Calculated properties

Within PBEsol, Lu$_{4}$SbSe$_{3}$ (No. 139) is found to have a volume of the conventional unit cell (Z = 2) of 366.3 Å³ and a volume per atom of 22.89 Å³. EuHCl (No. 129) was studied in PET-OMat-S (machine-learned potential), where its cell volume (6 atoms) equals 112.9 Å³ and its volume per atom equals 18.81 Å³. AmOBr (No. 129) was studied in rev-vdW-DF2, where its unit cell volume (6 atoms) equals 121.5 Å³. HgTe (F-43m) was studied in WC, where its conventional cell volume equals 278.6 Å³ and its number of formula units Z equals 4. Within PBEsol, NaCoO2 (Pmmn) is found to have a unit-cell volume of 76.47 Å³ and a number of atoms in the cell of 8. Ba$_{2}$ZrSnO$_{6}$ (No. 225) was studied in BLYP, where its unit cell volume (Z = 4) equals 623.9 Å³. CaCdO2 (Pnma) was studied in r2SCAN, where its conventional cell volume equals 214.7 Å³ and its number of atoms in the cell equals 16. β-Sn$_{3}$N$_{4}$ was studied in PET-MAD-S 1.6 (machine-learned potential), where its cell volume V equals 234.6 Å³ and its number of atoms in the cell equals 14.